DFT results

| Compound | Space group | Functional | Remark | Result |
|---|---|---|---|---|
| Ba2FeZnN | P4/mmm, No. 123 | SevenNet-l3i5 (machine-learned potential) | not the ground state | unit cell volume 126.3 Å³; number of atoms in the cell 5; volume per atom 25.26 Å³ |
| RbAuO | I4/mmm, No. 139 | GGA-PBEsol | - | volume of the conventional unit cell (24 atoms) 565.5 Å³; volume per atom 23.56 Å³ |
| Pt2Cd2In3 | Cmc21, No. 36 | r²SCAN | - | unit-cell volume (Z = 4) 638.4 Å³ |
| TiSnS4 | P3m1, No. 156 | PBE+D3(BJ) | - | unit-cell volume (Z = 1) 124.0 Å³ |
| KBiHf2O6 | Fm-3m, No. 225 | MACE-MPA-0 (machine-learned potential) | - | cell volume V (40 atoms) 560.9 Å³ |
| Cu2WTe4 | I-43m, No. 217 | r²SCAN | - | unit cell volume (42 atoms) 1599 Å³ |
| V2F7 | P21/c | r2SCAN+U+rVV10 | - | unit cell volume 468.7 Å³; number of formula units Z 4; volume per atom 13.02 Å³ |
| CuAl3 | P4/mmm, No. 123 | GGA-PBEsol | - | unit-cell volume (Z = 1) 58.34 Å³ |
| Sn4SSe3 | Pmmm | PET-MAD-S 1.6 (machine-learned potential) | - | cell volume 214.1 Å³; number of formula units Z 1 |
| SiCO4 | I-4, No. 82 | rev-vdW-DF2 | - | unit cell volume (12 atoms) 124.7 Å³ |
| BaCaNiF7 | P21/c, No. 14 | r2SCAN+U | - | unit cell volume 559.6 Å³; number of formula units Z 4 |
| AlIn3P2AsSb | P1, No. 1 | HSE | - | cell volume V 215.8 Å³; number of formula units Z 1 |
| ZnNbF6 | P312 | MS-PBEl | - | conventional cell volume 108.4 Å³; number of formula units Z 1 |
| ZrTi3Si4 | Pmmm, No. 47 | PET-MAD-S 1.6 (machine-learned potential) | - | unit-cell volume 123.3 Å³; number of formula units Z 1; volume per atom 15.42 Å³ |
| CoIn2 | Fddd | GGA-PBEsol | - | cell volume 847.7 Å³; number of atoms in the cell 48 |
| LaB3O6 | C2/c | r2SCAN+rVV10 | - | unit cell volume 418.0 Å³; number of atoms in the cell 40; volume per atom 10.45 Å³ |